| formula | symmetry | functional | energy above hull [meV/atom] | cohesive energy [eV/atom] | density [g/cm³] | formation energy with spin-orbit coupling [eV/atom] |
|---|---|---|---|---|---|---|
| monoclinic KAuZrTe2Se | No. 11 | r²SCAN+rVV10 | 24 | 4.08 | 6.35 | -1.005 |